Simulation summary

[r²SCAN+rVV10 with HSE06 band edges] ordered Mg0.75Zn0.25Se in #215, selenium vacancy (remark: further charges may be stable): ZPL energy for hole capture by the 0 charge state = 1.75 eV, relaxation energy for hole capture in charge state 0 = 1.33 eV, avg. phonon energy (h⁺ capture at q = 0) = 18 meV, HR factor S, lower limit (h⁺ capture, charge state 0) = 72.2, classical barrier for nonradiative hole capture in charge state 0 = 0.03 eV
[r²SCAN with spin–orbit coupling] Sc2Pt3Si2 in #55, free holes (remark: The undoped crystal's own electrons and holes change the coefficient by 10 μV/K or more up to 10²¹ per cm³ at 300 K, up to 10²¹ at 600 K and up to 10²¹ at 900 K, and the second set's often at heavier doping and lower temperature too. Those values hang on the overlap, and on giving electrons and holes the same relaxation time. HSE06 gives these bands no gap): largest ratio of power factor to scattering time at 300 K = 0.63 ×10¹⁰ W/(m K² s), largest ratio of power factor to scattering time at 600 K = 1.1 ×10¹⁰ W/(m K² s), largest ratio of power factor to scattering time at 900 K = 0.82 ×10¹⁰ W/(m K² s)
[r²SCAN+rVV10] BaPdPtBi2 in #11: unscreened Drude plasma frequency ħω_p = 3.89 eV, lowest of the three principal unscreened plasma energies = 2.29 eV, lowest plasmon energy ħω_pl = 11.09 eV, LSPR quality factor −ε′/ε″ (λ = 633 nm) = 0.12, solar absorptance of an opaque sample = 44 %, luminous transmittance of a 10 nm thick film = 42 %
[hybrid DFT (HSE06)] TaON in C2/m, Co on Ta's site, site 4i at 0.19 0 0.8: ε(2−/3−) − Ev = 1.42 eV, Ec − ε(2−/3−) = 1.96 eV